First-principles data

Crystal  Space group  Theory  Result  experimental value
zinc-blende GaN  F-43m, cubic  DFT-r2SCAN  slope of E_g(T) at room temperature -0.40 meV/K; zero-point motion correction to the bandgap -232 meV; band-gap renormalisation ΔE_g at room temperature -296 meV; E_g(300 K) − E_g(0 K) -64 meV; orientationally averaged clamped-ion permittivity 5.50  electronic permittivity 5.3 (zincblende, 300 K)
β-CaB4O7  -  DFT-r2SCAN  thermal-expansion term (dE_g/dT)_TE at room temperature -0.13 meV/K; ΔE_g from zero-point lattice expansion -60 meV; band gap shift at room temperature due to zero-point and thermal lattice expansion -83 meV  -